crystal, symmetry, case, functional, remark, result
Sr3B2S6, No. 15, B vacancy, r²SCAN with HSE06 band edges, further charges may be stable, zero phonon line (hole capture at charge 0) 1.71 eV; relaxation energy (hole capture at charge 0) 1.38 eV; mean phonon energy (hole capture at charge 0) 18 meV; lower bound on the Huang Rhys factor (hole capture at charge 0) 76.7; classical barrier to nonradiative capture (hole capture at charge 0) 0.02 eV
Na3CoF6 (sodium hexafluorocobaltate(III)), No. 14, -, r²SCAN+U shifted to the HSE06 gap, -, onset of direct absorption at 1 per μm 4.25 eV; computed onset above band gap 0.08 eV; onset of direct absorption at 10 per μm 5.21 eV; direct absorption at 589 nm 0.00 per μm; efficiency of an ideal solar cell 0.5 μm thick by direct absorption 0.0 %
NaLiCuF6, P-31m, -, DFT (PBEsol), -, volume 12.2 Å³ per atom
CuCrSrAs2, No. 119, -, r2SCAN meta-GGA, -, interband ε2 (3 eV) 7.3; interband ε2 (5 eV) 6.7
1T-HfS2, P-3m1, "interstitial Hf, in the growth that favours it most", r²SCAN+rVV10 with HSE06 band edges, further charges may be stable, formation energy with Fermi level at valence band top (charge +4) -6.11 eV; formation energy with Fermi level at valence band top (charge +3) -4.39 eV
cubic BP(110)/cubic ZrO2(111) interface, -, -, r²SCAN+rVV10 with HSE06 band edges, -, valence offset (film less substrate) 3.44 eV; conduction offset (film less substrate) 0.390 eV
Na2Al2Se3, C2/m, -, r2SCAN meta-GGA, -, energy above hull 15 meV/atom; cohesive energy 3.53 eV/atom; density 3.28 g/cm³
Fe2MnGa, F-43m, -, r2SCAN meta-GGA, -, colour CIELAB (L*) 76; colour CIELAB (a*) -1; colour CIELAB (b*) 2; colour CIELAB (C*) 2